First-principles data

When RhNdGe₂ (Cmcm) is calculated with r²SCAN, the mean Bader basin volume (Nd) is 20.3 Å³, the mean Bader basin volume (Rh) is 20.0 Å³ and the mean Bader basin volume (Ge) is 19.8 Å³.
When Ga₄InAu₃La₂ (P4̄m2) is calculated with r²SCAN, the mean Bader basin volume (La) is 22.9 Å³, the mean Bader basin volume (Au) is 26.0 Å³, the mean Bader basin volume (In) is 21.8 Å³ and the mean Bader basin volume (Ga) is 16.9 Å³.
We ran r²SCAN on Sn₃Pd₇ (C2/m) and found that its mean Bader basin volume (Pd) is 16.8 Å³ and its mean Bader basin volume (Sn) is 15.9 Å³.
When Ni₃MgSi₆ (R3̄m) is calculated with r²SCAN, the mean Bader basin volume (Mg) is 6.5 Å³, the mean Bader basin volume (Ni) is 14.1 Å³ and the mean Bader basin volume (Si) is 15.4 Å³.
When Mg5ZrPd6 (Immm) is calculated with r²SCAN, the mean Bader basin volume (Mg) is 5.6 Å³, the mean Bader basin volume (Zr) is 13.4 Å³ and the mean Bader basin volume (Pd) is 25.8 Å³.
When C₁₀H₁₄Cu₂I₂N₄Se₂ (P2₁/c) is calculated with r²SCAN+rVV10, the mean Bader basin volume (Cu) is 14.9 Å³, the mean Bader basin volume (C) is 9.1 Å³, the mean Bader basin volume (N) is 10.7 Å³, the mean Bader basin volume (H) is 6.0 Å³, the mean Bader basin volume (Se) is 27.8 Å³ and the mean Bader basin volume (I) is 46.8 Å³.
We ran r²SCAN on Zn₂MoHf₂ (Cmmm) and found that its mean Bader basin volume (Hf) is 15.5 Å³, its mean Bader basin volume (Mo) is 21.8 Å³ and its mean Bader basin volume (Zn) is 17.9 Å³.
We ran r²SCAN on Al₅Ta₃ (Cmmm) and found that its mean Bader basin volume (Ta) is 21.2 Å³ and its mean Bader basin volume (Al) is 13.2 Å³.
When ordered TiTa₀.₅Nb₁.₅ (P1̄) is calculated with r²SCAN, the mean Bader basin volume (Ti) is 12.5 Å³, the mean Bader basin volume (Ta) is 22.1 Å³ and the mean Bader basin volume (Nb) is 19.7 Å³.
When Ba2CaAl2Ge2 (Immm) is calculated with r²SCAN, the mean Bader basin volume (Ba) is 31.5 Å³, the mean Bader basin volume (Ca) is 16.7 Å³, the mean Bader basin volume (Al) is 19.2 Å³ and the mean Bader basin volume (Ge) is 42.1 Å³.
When Pd₂S₃ (Cmcm) is calculated with r²SCAN+rVV10, the mean Bader basin volume (Pd) is 17.1 Å³ and the mean Bader basin volume (S) is 21.9 Å³.
When ScPa₂B₆C₃ (P6/mmm) is calculated with r²SCAN, the mean Bader basin volume (Pa) is 17.8 Å³, the mean Bader basin volume (Sc) is 9.4 Å³, the mean Bader basin volume (B) is 7.6 Å³ and the mean Bader basin volume (C) is 12.4 Å³.
When ReBaO₄Cl (Pmn2₁) is calculated with r²SCAN, the mean Bader basin volume (Ba) is 24.4 Å³, the mean Bader basin volume (Re) is 11.1 Å³, the mean Bader basin volume (O) is 15.9 Å³ and the mean Bader basin volume (Cl) is 31.2 Å³.
When IrMgAgF₆ (P3̄1c) is calculated with r²SCAN, the mean Bader basin volume (Ag) is 20.4 Å³, the mean Bader basin volume (Mg) is 4.5 Å³, the mean Bader basin volume (Ir) is 14.5 Å³ and the mean Bader basin volume (F) is 14.4 Å³.
We ran r²SCAN on IrNi₂Y₆ (Immm) and found that its mean Bader basin volume (Y) is 20.3 Å³, its mean Bader basin volume (Ni) is 25.5 Å³ and its mean Bader basin volume (Ir) is 40.4 Å³.
When Pd₂IrRu (R3m) is calculated with r²SCAN, the mean Bader basin volume (Ru) is 13.4 Å³, the mean Bader basin volume (Ir) is 14.9 Å³ and the mean Bader basin volume (Pd) is 14.6 Å³.
We ran r²SCAN on Ag3SbF12 (P-1) and found that its mean Bader basin volume (Ag) is 14.7 Å³, its mean Bader basin volume (Sb) is 8.2 Å³ and its mean Bader basin volume (F) is 15.2 Å³.
We ran r²SCAN on Hf5Ga (Cmmm) and found that its mean Bader basin volume (Hf) is 20.2 Å³ and its mean Bader basin volume (Ga) is 23.4 Å³.
When NbK₂Si₆O₁₅ (P1̄) is calculated with r²SCAN, the mean Bader basin volume (K) is 20.8 Å³, the mean Bader basin volume (Nb) is 10.5 Å³, the mean Bader basin volume (Si) is 2.8 Å³ and the mean Bader basin volume (O) is 17.2 Å³.
When Ni₄TaHf (Imma) is calculated with r²SCAN, the mean Bader basin volume (Hf) is 12.6 Å³, the mean Bader basin volume (Ta) is 13.3 Å³ and the mean Bader basin volume (Ni) is 13.6 Å³.
We ran r²SCAN on NiSc₂Si₃ (Fmmm) and found that its mean Bader basin volume (Sc) is 11.2 Å³, its mean Bader basin volume (Ni) is 17.4 Å³ and its mean Bader basin volume (Si) is 19.2 Å³.
When UCeNa₂Te₄ (P2/m) is calculated with r²SCAN+rVV10, the mean Bader basin volume (Na) is 10.2 Å³, the mean Bader basin volume (Ce) is 22.8 Å³, the mean Bader basin volume (U) is 24.5 Å³ and the mean Bader basin volume (Te) is 49.5 Å³.
When Rb2Zn2OS2 (C2/m) is calculated with r²SCAN, the mean Bader basin volume (Rb) is 25.9 Å³, the mean Bader basin volume (Zn) is 12.6 Å³, the mean Bader basin volume (O) is 16.1 Å³ and the mean Bader basin volume (S) is 30.5 Å³.
When MnH₂Se₂O₈ (P2₁/c) is calculated with r²SCAN+U, the mean Bader basin volume (Mn) is 9.9 Å³, the mean Bader basin volume (H) is 1.6 Å³, the mean Bader basin volume (Se) is 8.3 Å³ and the mean Bader basin volume (O) is 16.7 Å³.